First-principles data

Calculations on Fe2PtCu [Pmmn, No. 59] with DFT-r2SCAN yield a ρλ figure of merit along the worst transport axis of 12.4 ×10⁻¹⁶ Ω m² and a transport spin polarisation of 67 %.
With DFT-r2SCAN, we obtain for ScZr3P4 [P2/c, No. 13] a ρλ figure of merit along the worst transport axis of 19.3 ×10⁻¹⁶ Ω m².
Calculations on MgZr2S4 [P2/m, No. 10] with DFT-r2SCAN yield a ρλ figure of merit along the worst transport axis of 162 ×10⁻¹⁶ Ω m².
Calculations on tetragonal Sr8Fe8O23 with r2SCAN+U yield a ρλ figure of merit along the worst transport axis of 96.1 ×10⁻¹⁶ Ω m² and a transport spin polarisation of 100 %.
Calculations on Cr2Pt9Ga [P4/mmm, No. 123] with DFT-r2SCAN yield a ρλ figure of merit along the worst transport axis of 15.9 ×10⁻¹⁶ Ω m² and a transport spin polarisation of 4 %.
With DFT-r2SCAN, we obtain for Sc3IrIn3Si2 [P-62m, No. 189] a ρλ figure of merit along the worst transport axis of 35.1 ×10⁻¹⁶ Ω m².
With DFT-r2SCAN, we obtain for CaCu4Ga [Cmmm, No. 65] a ρλ figure of merit along the worst transport axis of 14.7 ×10⁻¹⁶ Ω m².
With DFT-r2SCAN, we obtain for Zr2MoGa2 [P4/mbm, No. 127] a ρλ figure of merit along the worst transport axis of 17.2 ×10⁻¹⁶ Ω m².
Calculations on Y2Au2Sn3 [Cmcm, No. 63] with DFT-r2SCAN yield a ρλ figure of merit along the worst transport axis of 49.0 ×10⁻¹⁶ Ω m².
Calculations on Mg2Ta2FeCoIr2 [P-4m2, No. 115] with DFT-r2SCAN yield a ρλ figure of merit along the worst transport axis of 20.0 ×10⁻¹⁶ Ω m² and a transport spin polarisation of 14 %.
With DFT-r2SCAN, we obtain for Sr2Pd4Sn3Sb [P-4m2, No. 115] a ρλ figure of merit along the worst transport axis of 54.4 ×10⁻¹⁶ Ω m².
Calculations on Ta2VC2 [R-3m, No. 166] with DFT-r2SCAN yield a ρλ figure of merit along the worst transport axis of 13.3 ×10⁻¹⁶ Ω m².
With DFT-r2SCAN, we obtain for ScAu3Al7 [R-3c, No. 167] a ρλ figure of merit along the worst transport axis of 52.4 ×10⁻¹⁶ Ω m².
With DFT-r2SCAN, we obtain for Zr2CuZn16 [R3m, No. 160] a ρλ figure of merit along the worst transport axis of 21.1 ×10⁻¹⁶ Ω m².
Calculations on TiTa4W5 [P4/mmm] with DFT-r2SCAN yield a ρλ figure of merit along the worst transport axis of 9.15 ×10⁻¹⁶ Ω m².
With DFT-r2SCAN, we obtain for W3Al4 [I4/mmm, No. 139] a ρλ figure of merit along the worst transport axis of 36.5 ×10⁻¹⁶ Ω m².